[HSE06 with spin–orbit coupling] C₂Cs₂Pt (P3̄m1), conduction electrons: absolute Seebeck coefficient S(T = 900 K) at doping level N = 1e+18 cm⁻³ = -651 μV/K, absolute Seebeck coefficient S(T = 900 K) at doping level N = 1e+19 cm⁻³ = -455 μV/K, absolute Seebeck coefficient S(T = 900 K) at doping level N = 1e+20 cm⁻³ = -272 μV/K, absolute Seebeck coefficient S(T = 900 K) at doping level N = 1e+21 cm⁻³ = -121 μV/K
[r2SCAN with spin–orbit coupling] CdHg₂STe₂ (Cmc2₁), conduction electrons (remark: The undoped crystal's own electrons and holes change the coefficient by 10 μV/K or more up to 10¹⁸ per cm³ at 600 K and up to 10¹⁹ at 900 K, and the second set's often at heavier doping and lower temperature too. Those values hang on the gap, and on giving electrons and holes the same relaxation time. r2SCAN usually makes a gap too narrow. HSE06 gives these bands a gap of 0.47 eV): absolute Seebeck coefficient S(T = 900 K) at doping level N = 1e+18 cm⁻³ = -106 μV/K, absolute Seebeck coefficient S(T = 900 K) at doping level N = 1e+19 cm⁻³ = -105 μV/K
[HSE06 with spin–orbit coupling] perrierite-type O₂₂Si₄Sr₄Ti₅ (C2/m), conduction electrons: absolute Seebeck coefficient S(T = 900 K) at doping level N = 1e+18 cm⁻³ = -616 μV/K, absolute Seebeck coefficient S(T = 900 K) at doping level N = 1e+19 cm⁻³ = -418 μV/K, absolute Seebeck coefficient S(T = 900 K) at doping level N = 1e+20 cm⁻³ = -220 μV/K, absolute Seebeck coefficient S(T = 900 K) at doping level N = 1e+21 cm⁻³ = -50 μV/K
[HSE06 with spin–orbit coupling] Tl2SiSe3 (P-1), electrons: absolute Seebeck coefficient S(T = 900 K) at doping level N = 1e+18 cm⁻³ = -709 μV/K, absolute Seebeck coefficient S(T = 900 K) at doping level N = 1e+19 cm⁻³ = -511 μV/K, absolute Seebeck coefficient S(T = 900 K) at doping level N = 1e+20 cm⁻³ = -314 μV/K, absolute Seebeck coefficient S(T = 900 K) at doping level N = 1e+21 cm⁻³ = -125 μV/K
[r2SCAN with spin–orbit coupling] CdKN₃O₆ (R3), conduction electrons (remark: The electrons are so heavy that they may hop rather than move in bands, which the calculation assumes): absolute Seebeck coefficient S(T = 900 K) at doping level N = 1e+18 cm⁻³ = -884 μV/K, absolute Seebeck coefficient S(T = 900 K) at doping level N = 1e+19 cm⁻³ = -686 μV/K, absolute Seebeck coefficient S(T = 900 K) at doping level N = 1e+20 cm⁻³ = -488 μV/K, absolute Seebeck coefficient S(T = 900 K) at doping level N = 1e+21 cm⁻³ = -288 μV/K
[r2SCAN with spin–orbit coupling] Ag2CdSnSe4 (I-42m), electrons (remark: The undoped crystal's own electrons and holes change the coefficient by 10 μV/K or more up to 10¹⁸ per cm³ at 600 K and up to 10¹⁹ at 900 K, and the second set's often at heavier doping and lower temperature too. Those values hang on the gap, and on giving electrons and holes the same relaxation time. r2SCAN usually makes a gap too narrow. HSE06 gives these bands a gap of 0.65 eV): absolute Seebeck coefficient S(T = 900 K) at doping level N = 1e+18 cm⁻³ = -87 μV/K, absolute Seebeck coefficient S(T = 900 K) at doping level N = 1e+19 cm⁻³ = -111 μV/K
[HSE06 with spin–orbit coupling] CaAgP (P-62m), holes: absolute Seebeck coefficient S(T = 900 K) at doping level N = 1e+18 cm⁻³ = 34 μV/K, absolute Seebeck coefficient S(T = 900 K) at doping level N = 1e+19 cm⁻³ = 200 μV/K, absolute Seebeck coefficient S(T = 900 K) at doping level N = 1e+20 cm⁻³ = 101 μV/K
[r2SCAN with spin–orbit coupling] AsBiMg₂O₆ (Cmcm), conduction electrons: absolute Seebeck coefficient S(T = 900 K) at doping level N = 1e+18 cm⁻³ = -694 μV/K, absolute Seebeck coefficient S(T = 900 K) at doping level N = 1e+19 cm⁻³ = -496 μV/K, absolute Seebeck coefficient S(T = 900 K) at doping level N = 1e+20 cm⁻³ = -298 μV/K, absolute Seebeck coefficient S(T = 900 K) at doping level N = 1e+21 cm⁻³ = -100 μV/K
[r2SCAN with spin–orbit coupling] K2TiO3 (Cmcm), electrons: absolute Seebeck coefficient S(T = 900 K) at doping level N = 1e+18 cm⁻³ = -756 μV/K, absolute Seebeck coefficient S(T = 900 K) at doping level N = 1e+19 cm⁻³ = -558 μV/K, absolute Seebeck coefficient S(T = 900 K) at doping level N = 1e+20 cm⁻³ = -360 μV/K, absolute Seebeck coefficient S(T = 900 K) at doping level N = 1e+21 cm⁻³ = -167 μV/K
[r2SCAN with spin–orbit coupling] BaB₁₂H₁₂ (barium dodecahydro-closo-dodecaborate) (P31c), conduction electrons: absolute Seebeck coefficient S(T = 900 K) at doping level N = 1e+18 cm⁻³ = -773 μV/K, absolute Seebeck coefficient S(T = 900 K) at doping level N = 1e+19 cm⁻³ = -575 μV/K, absolute Seebeck coefficient S(T = 900 K) at doping level N = 1e+20 cm⁻³ = -380 μV/K, absolute Seebeck coefficient S(T = 900 K) at doping level N = 1e+21 cm⁻³ = -202 μV/K
[r2SCAN with spin–orbit coupling] NaCl-type strontium sulfide, positive charge carriers (holes): absolute Seebeck coefficient S(T = 900 K) at doping level N = 1e+18 cm⁻³ = 742 μV/K, absolute Seebeck coefficient S(T = 900 K) at doping level N = 1e+19 cm⁻³ = 544 μV/K, absolute Seebeck coefficient S(T = 900 K) at doping level N = 1e+20 cm⁻³ = 349 μV/K, absolute Seebeck coefficient S(T = 900 K) at doping level N = 1e+21 cm⁻³ = 178 μV/K
[HSE06 with spin–orbit coupling] Br₃H₃NSc (P1̄), conduction electrons: absolute Seebeck coefficient S(T = 900 K) at doping level N = 1e+18 cm⁻³ = -782 μV/K, absolute Seebeck coefficient S(T = 900 K) at doping level N = 1e+19 cm⁻³ = -584 μV/K, absolute Seebeck coefficient S(T = 900 K) at doping level N = 1e+20 cm⁻³ = -385 μV/K, absolute Seebeck coefficient S(T = 900 K) at doping level N = 1e+21 cm⁻³ = -187 μV/K